CoPd12Pt3 (P4/mmm) / r2SCAN / total spin moment per formula unit: 8.05 μB
Rb4AcNp3O12 (C2/m) / r2SCAN+U / net magnetic moment: 0.00 μB per formula unit
CaGdSeS (P4mm) / PBEsol (remark: not the ground state) / net magnetic moment: 6.84 μB/formula unit
orthorhombic Y₃Rh₂Si₃ (Cmcm, orthorhombic) / r2SCAN+rVV10 / total spin moment: 0.00 μB per formula unit
monoclinic SnGe₂O₆ (C2/m, monoclinic) / HSE06 / net moment: 0.00 μB/formula unit
trigonal HfMo₂O₈ (P-3m1, trigonal) / r2SCAN / net moment per formula unit: 0.00 μB
cubic Pt₃Ga₇ (Im-3m, cubic) / r2SCAN / total magnetic moment: 0.00 μB/formula unit
Ca2Sb2O7 (Fd-3m) / HSE06 / total magnetic moment: 0.00 μB/formula unit